Simulation summary

Crystal; Space group; Functional; Result
TeSe5; C2, #5; r2SCAN+rVV10; "rms displacement along one axis at 0 K (Te) 0.043 Å; rms displacement along one axis at 0 K (Se) 0.049 Å"
Ba3Pb2Cl10; R-3m, #166; r2SCAN+rVV10; "rms displacement along one axis at 0 K (Ba) 0.042 Å; rms displacement along one axis at 0 K (Pb) 0.046 Å; rms displacement along one axis at 0 K (Cl) 0.062 Å"
LaGaOS2; Pca21; r²SCAN; "rms displacement along one axis at 0 K (La) 0.034 Å; rms displacement along one axis at 0 K (Ga) 0.043 Å; rms displacement along one axis at 0 K (O) 0.057 Å; rms displacement along one axis at 0 K (S) 0.053 Å"
Ba2Hf3S8; C2/m, #12; r2SCAN+rVV10; "rms displacement along one axis at 0 K (Ba) 0.041 Å; rms displacement along one axis at 0 K (Hf) 0.035 Å; rms displacement along one axis at 0 K (S) 0.053 Å"
C-type praseodymium(III) oxide; -; r²SCAN; "rms displacement along one axis at 0 K (Pr) 0.032 Å; rms displacement along one axis at 0 K (O) 0.057 Å"
Cr2SeS3; P3m1; r2SCAN+rVV10; "rms displacement along one axis at 0 K (Cr) 0.040 Å; rms displacement along one axis at 0 K (Se) 0.040 Å; rms displacement along one axis at 0 K (S) 0.048 Å"
chromium monoboride (CrB); Cmcm, #63; r²SCAN; "rms displacement along one axis at 0 K (Cr) 0.035 Å; rms displacement along one axis at 0 K (B) 0.052 Å"
Rb2FeF5; Pnma, #62; r2SCAN+U; "rms displacement along one axis at 0 K (Rb) 0.051 Å; rms displacement along one axis at 0 K (Fe) 0.042 Å; rms displacement along one axis at 0 K (F) 0.070 Å"
Mg2OS; Pmmn, #59; r²SCAN; "rms displacement along one axis at 0 K (Mg) 0.055 Å; rms displacement along one axis at 0 K (O) 0.052 Å; rms displacement along one axis at 0 K (S) 0.050 Å"
Ta3W; Immm, #71; r²SCAN; "rms displacement along one axis at 0 K (Ta) 0.028 Å; rms displacement along one axis at 0 K (W) 0.027 Å"
BaI2·2H2O; C2/c; r²SCAN; "rms displacement along one axis at 0 K (Ba) 0.046 Å; rms displacement along one axis at 0 K (O) 0.077 Å; rms displacement along one axis at 0 K (H) 0.156 Å; rms displacement along one axis at 0 K (I) 0.049 Å"
CsNdZnTe3; Cmcm; r2SCAN+rVV10; "rms displacement along one axis at 0 K (Cs) 0.051 Å; rms displacement along one axis at 0 K (Nd) 0.040 Å; rms displacement along one axis at 0 K (Zn) 0.053 Å; rms displacement along one axis at 0 K (Te) 0.042 Å"
Rb2MnF6; Fm-3m; r2SCAN+U; "rms displacement along one axis at 0 K (Rb) 0.053 Å; rms displacement along one axis at 0 K (Mn) 0.046 Å; rms displacement along one axis at 0 K (F) 0.072 Å"
Ba2Cr3As2O2; I4/mmm, #139; r²SCAN; "rms displacement along one axis at 0 K (Ba) 0.036 Å; rms displacement along one axis at 0 K (Cr) 0.045 Å; rms displacement along one axis at 0 K (As) 0.043 Å; rms displacement along one axis at 0 K (O) 0.061 Å"
cubic double perovskite Ba2YIrO6; -; r²SCAN; "rms displacement along one axis at 0 K (Ba) 0.038 Å; rms displacement along one axis at 0 K (Y) 0.033 Å; rms displacement along one axis at 0 K (Ir) 0.025 Å; rms displacement along one axis at 0 K (O) 0.061 Å"
CdCl2-type nickel chloride; R-3m, #166; r2SCAN+U+rVV10; "rms displacement along one axis at 0 K (Ni) 0.046 Å; rms displacement along one axis at 0 K (Cl) 0.053 Å"